Calculated properties

BP, doped with 10^19 cm⁻³ Be, grown at 1100 °C with anion share 0.5 by VASP (PBEsol with hybrid band edges) (remark: in holes, at the solubility limit) → log10 of the doping limit per cubic centimeter 18.64
Ge, doped with 10^20.44 cm⁻³ Ga and 10^20.7 cm⁻³ Sn, grown at 900 °C by our DFT code (r2SCAN) (remark: in holes, at the solubility limit) → log10 of the doping limit per cubic centimeter 20.95
WS$_{2}$ doped to 10^20.62 cm⁻³ with tantalum and grown at 1100 °C with the anion chemical potential a fraction 0.65 of the way from the anion-poor to the anion-rich limit by HSE06 defect energies in mass action (remark: in holes, at the solubility limit) → log10 of the doping limit per cubic centimeter 20.75
solid solution of 1 mol% CdTe in ZnTe, As-doped at a level of 10^17.5 cm⁻³, after growth at 700 °C with anion share 0.5 by our DFT code (r2SCAN) (remark: in holes, at the solubility limit) → log10 of the doping limit per cubic centimeter 19.78
Ge, doped with 10^20.17 cm⁻³ Ga, grown at 700 °C by VASP (PBEsol with hybrid band edges) (remark: in holes, at the solubility limit) → log10 of the doping limit per cubic centimeter 20.49
MoSe$_{2}$ doped to 10^20 cm⁻³ with niobium and grown at 1100 °C with the anion chemical potential a fraction 0.7 of the way from the anion-poor to the anion-rich limit by HSE06 defect energies with mass action (remark: in holes, at the solubility limit) → log10 of the doping limit per cubic centimeter 20.94
MoS$_{2}$ doped to 10^19.8 cm⁻³ with niobium and grown at 1100 °C with the anion chemical potential a fraction 0.76 of the way from the anion-poor to the anion-rich limit by VASP (PBEsol with hybrid band edges) (remark: in holes, at the solubility limit) → log10 of the doping limit per cubic centimeter 20.08
Ge with 50% Si, doped with 10^19.6 cm⁻³ Ga, grown at 900 °C by VASP (PBEsol with hybrid band edges) (remark: in holes, at the solubility limit) → log10 of the doping limit per cubic centimeter 20.23
zinc-doped AlSb with a dopant concentration of 10^19.3 cm⁻³, annealed at 400 °C after growth at 800 °C, an anion share of 0.9 and a hydrogen partial pressure of 10^−1 bar by VASP (PBEsol with hybrid band edges) (remark: in holes, at the solubility limit) → log10 of the doping limit per cubic centimeter 19.93
GaSb doped to 10^19.8 cm⁻³ with zinc and grown at 695 °C with the anion chemical potential a fraction 0.9 of the way from the anion-poor to the anion-rich limit by VASP (PBEsol with hybrid band edges) (remark: in holes, at the solubility limit) → log10 of the doping limit per cubic centimeter 20.46
AlSb doped to 10^19.5 cm⁻³ with beryllium and grown at 900 °C with the anion chemical potential a fraction 1 of the way from the anion-poor to the anion-rich limit by HSE (33% exact exchange) defect and phase energies with PBEsol corrections in mass action (remark: in holes, at the solubility limit) → log10 of the doping limit per cubic centimeter 19.65
ZnTe doped to 10^20.5 cm⁻³ with lithium and grown at 1000 °C with the anion chemical potential a fraction 1 of the way from the anion-poor to the anion-rich limit by HSE (33% exact exchange) defect energies in mass action (remark: in holes, at the solubility limit) → log10 of the doping limit per cubic centimeter 19.73